Computed values

AgCd$_2$GaSe$_2$S$_2$ (space group Cm) was studied in r2SCAN+rVV10 and r2SCAN, where its average electronic contribution to the dielectric constant equals 6.95.